| Crystal | Space group | Method | Phonon entropy at 50 K [J/(mol K)] | Phonon entropy at 100 K [J/(mol K)] | Phonon entropy at 200 K [J/(mol K)] | Phonon entropy at 298 K [J/(mol K)] | Phonon entropy at 600 K [J/(mol K)] | Phonon entropy at 1000 K [J/(mol K)] | expt. |
|---|---|---|---|---|---|---|---|---|---|
| AgAuF4 | I4/mcm, #140 | DFT (r2SCAN) | 28.8 | 73.2 | 141.6 | 191.4 | 288.0 | 362.4 | - |
| HgC3NH4Cl2 | P-1, #2 | r2SCAN+rVV10 | 41 | 90 | 162 | 213 | 328 | 434 | - |
| Ag2Pt3O8 | C2/m, #12 | DFT (r2SCAN) | 34 | 91 | 195 | 285 | 480 | 638 | - |
| monoclinic As2Se3 | P2_1/c, #14 | r2SCAN+rVV10 | 33.0 | 80.0 | 149.5 | 195.5 | 280.0 | 343.5 | standard entropy 46.5 cal/(mol K) (298.15 K, crystalline, adiabatic calorimetry) |
| Co3V2O8 | Cmc21 | r2SCAN+U | 10 | 49 | 150 | 238 | 429 | 586 | - |
| double perovskite LiBa2ReO6 | - | DFT (r2SCAN) | 23 | 73 | 165 | 238 | 392 | 514 | - |
| CaMnRuO6 | P312, #149 | r2SCAN+U | 9.9 | 38.7 | 106.2 | 167.4 | 301.5 | 410.4 | - |
| LaY3Sc4O12 | Pm | DFT (r2SCAN) | 22 | 90 | 252 | 396 | 702 | 946 | - |
| C4H6CaN6O8P2 | P2_1/c, #14 | r2SCAN+rVV10 | 40 | 113 | 240 | 351 | 629 | 896 | - |
| CaZnTi2O6 | C2/c | DFT (r2SCAN) | 12 | 48 | 127 | 194 | 343 | 463 | - |
| AlMoO(PO4)2 | P4/ncc, #130 | r2SCAN+U | 18 | 58 | 140 | 212 | 382 | 530 | - |
| MgMnF4 | P2_1/c, #14 | r2SCAN+U | 7.2 | 31.8 | 88.2 | 135.0 | 230.4 | 304.8 | - |